DFT results

According to the study of a defect (r²SCAN+rVV10, against HSE06's band edges), interstitial H in MgHg4S5 [I-4m2] has a defect's formation energy in mid-gap, under the growth that favours it of 0.56 eV.
According to DSH, CdCN2 [R-3m] (+1.2% shear strain between [11-20] and [1-100]) has a calculated smallest direct gap of 4.533 eV.
According to r2SCAN meta-GGA, tetragonal Sr2ScPd3As4 [P-4m2] has a plasma frequency of 2.99 eV, a rms Fermi velocity of 4.34 ×10⁵ m/s, a resistivity times mean free path of 28.4 ×10⁻¹⁶ Ω m², a lowest plasma frequency of 1.16 eV, a highest plasma frequency of 3.57 eV and a resistivity times mean free path along best axis of 20.8 ×10⁻¹⁶ Ω m².
According to r2SCAN meta-GGA, orthorhombic Rb2Na3InO4 [Pnnm] has an electron mass (along c) of 0.37 m_e, an electron mass (along a) of 0.38 m_e and an electron mass (along b) of 0.39 m_e.
According to r2SCAN meta-GGA, the complex formed by a Ca monovacancy and La on the Ca site in α-CaF2 has a transition level above valence band (0/-1) of 0.53 eV.
At the HSE06 hybrid DFT level, a (11-1)-oriented surface of monoclinic Cu2HgSiSe3S [Cm] (top layer a half-occupied layer of Hg, then Se, from the bulk band edges) shows a surface ionization energy of 5.34 eV.
At the r²SCAN+rVV10 level, triclinic C12H9BrCl2N2O4 [P-1] shows a hole mass (at 16° from [10−1]) of 3.8 m_e, a hole mass (at 10° from [101]) of 8.9 m_e and a hole mass (at 2° from the normal to the ac plane) of 38 m_e.
At the r2SCAN meta-GGA level, La2Cu3Ga5 [Ibam] shows a colour CIELAB (L*) of 77, a colour CIELAB (a*) of 0.00, a colour CIELAB (b*) of 2 and a colour CIELAB (C*) of 2.
At the r²SCAN and HSE06 level, cubic Mn4P6ON12 [I-43m] shows a largest shear thickness coupling k2 of 0.4 %, a largest clamped film e31f of 0.16 C/m² and a largest harvesting figure of 0.35 GPa.
At the HSE06 hybrid DFT level, monoclinic Hg2Mo2O7 [P2/c] shows a calculated band gap of 3.17 eV.
According to r2SCAN meta-GGA, triclinic ZrTiO4 [P1] (remark: signs depend on the cell's orientation) has a piezoelectric stress coefficient (e11) of -0.02 C/m², a piezoelectric stress coefficient (e12) of -0.20 C/m², a piezoelectric stress coefficient (e13) of -0.12 C/m², a piezoelectric stress coefficient (e14) of 0.27 C/m², a piezoelectric stress coefficient (e15) of 0.52 C/m² and a piezoelectric stress coefficient (e16) of -0.70 C/m².
At the r2SCAN meta-GGA level, the (100) surface of MnPd2 [Pnma] (ending in Pd over MnPd) shows a surface energy of 1.73 J/m².
According to the study of adsorption in HSE06 (starting from r²SCAN's structures), the (001) surface of MgV4Ru5 [P4/mmm] has an adsorption energy of O by HSE06 of -1.307 eV.
At the r2SCAN meta-GGA level, cubic AlCr2S4 [Fd-3m] (remark: the magnetic order is undecided) shows a net magnetic moment of 0.97 μB per atom.
According to r2SCAN meta-GGA, monoclinic H2Sn2SOI2 [Cm] has a calculated band gap of 2.00 eV.
At the r²SCAN+rVV10 level, P41212 SiO2(100) on F-43m AlSb(110) shows a shortest distance across of 1.72 Å.